Simulation summary

| Formula | Functional | Remark | Result |
|---|---|---|---|
| cubic ZrIr₃ (100) on tetragonal CoGa₃ (001) | r2SCAN+rVV10 | - | work of interfacial separation 4.87 J m-2; minimum interfacial distance 2.47 Å; V_CPD 0.83 eV |
| CaFe2O4-type SrY₂O₄ (100) on chalcopyrite CaGeN₂ (110) | r2SCAN+rVV10 | - | work of interfacial separation 1.28 J m-2; minimum interfacial distance 1.93 Å; interface dipole barrier -1.54 eV |
| P4mm BaTiO3(210) on I-42d AgGaTe2(110) | r2SCAN+rVV10 | - | work of interfacial separation 0.80 J m-2; minimum interfacial distance 1.85 Å |
| tetragonal Na₂HgO₂ (001) on cubic Rb₂SnCl₆ (100) | r2SCAN+rVV10 | - | work of interfacial separation 0.183 J m-2; minimum interfacial distance 2.81 Å; interface dipole barrier -0.214 eV |
| orthorhombic NiGe (101) on fluorite-type NiSi₂ (111) | r2SCAN+rVV10 | - | work of interfacial separation 2.55 J m-2; minimum interfacial distance 2.20 Å; V_CPD 0.09 eV |
| tetragonal LaOF (100) on monoclinic ZnWO₄ (110) | r2SCAN+rVV10 | - | work of interfacial separation 0.84 J m-2; minimum interfacial distance 1.90 Å; interface dipole barrier -2.38 eV |
| Au (111) on a Hf-terminated orthorhombic perovskite-structured SrHfO₃ (101) substrate | r2SCAN+rVV10 | this method failed a lab check: a work of adhesion's change between two substrates | work of separation (WoS) 1.04 J m-2; work of adhesion (limited to the metal's work of cohesion) 1.04 J m-2; equilibrium contact angle 98.7 ° |
| fcc Al (111) on tetragonal Pd₄S (110) | r2SCAN+rVV10 | - | work of interfacial separation 4.32 J m-2; minimum interfacial distance 2.45 Å; V_CPD -0.664 eV |
| cubic CeO₂ (111) on rhombohedral KPrO₂ (0001) | r2SCAN+rVV10 | - | work of interfacial separation 0.41 J m-2; minimum interfacial distance 3.04 Å; interface dipole barrier 2.81 eV |
| cubic LiBr (110) on tetragonal SnO₂ (100), fit 3 | r2SCAN+rVV10 | - | work of interfacial separation 0.617 J m-2; minimum interfacial distance 1.85 Å; interface dipole barrier -0.313 eV |
| monoclinic Cu₂SiSe₃ (010) on orthorhombic Y₃TaO₇ (100) | r2SCAN+rVV10 | - | work of interfacial separation 0.977 J m-2; minimum interfacial distance 1.64 Å; interface dipole barrier 2.27 eV |
| rhombohedral GeTe (112̄0) on pyrochlore Ca₂Nb₂O₇ (110) | r2SCAN+rVV10 | - | work of interfacial separation 0.371 J m-2; minimum interfacial distance 1.92 Å; interface dipole barrier 1.16 eV |
| fcc Al (100) on L12 VIr₃ (100), fit 2 | r2SCAN+rVV10 | - | work of interfacial separation 5.64 J m-2; minimum interfacial distance 2.47 Å; V_CPD -0.799 eV |
| cubic SnTe (100) on rhombohedral LiCoO₂ (101̄4) | r2SCAN+rVV10 | - | work of interfacial separation 0.66 J m-2; minimum interfacial distance 2.23 Å; interface dipole barrier 0.21 eV |
| F-43m CdSe(100) on I-42m Cu2CdSiTe4(001) | r2SCAN+rVV10 | - | work of interfacial separation 0.861 J m-2; minimum interfacial distance 2.40 Å; interface dipole barrier 0.547 eV |
| Fm-3m Pd(110) on F-43m SiC(110), fit 2 | r2SCAN+rVV10 | this method failed a lab check: work of separation | work of interfacial separation 3.41 J m-2 |